AuAsS4 (P-1) by r2SCAN+rVV10 => average volume per atom 26.4 Å3/atom
CaLa3Pt8 (R3m, rhombohedral) by r2SCAN meta-GGA => 3d-projected local density of states at the Fermi level per eV per calcium atom 0.19, 5d-projected local density of states at the Fermi level per eV per lanthanum atom 0.43, 4f-projected local density of states at the Fermi level per eV per lanthanum atom 0.072, 5d-projected local density of states at the Fermi level per eV per platinum atom 0.32